crystal	symmetry	theory	result
intermetallic CaCoIn4	Cmcm, #63	r2SCAN	electric field gradient Vzz at Ca 1.64 ×10²¹ V/m²; EFG asymmetry parameter η at the Ca site 0.04; magnitude of the Ca quadrupole coupling constant 1.62 MHz; highest Ca NQR frequency 0.346 MHz; electric field gradient Vzz at Co 4.90 ×10²¹ V/m²; EFG asymmetry parameter η at the Co site 0.92
sodium cadmium manganese chloride NaCdMnCl5	C2/c, #15	r²SCAN+U+rVV10	electric field gradient Vzz at Na 0.99 ×10²¹ V/m²; EFG asymmetry parameter η at the Na site 0.59; magnitude of the Na quadrupole coupling constant 2.48 MHz; highest Na NQR frequency 1.31 MHz; electric field gradient Vzz at Cd -5.31 ×10²¹ V/m²; EFG asymmetry parameter η at the Cd site 0.75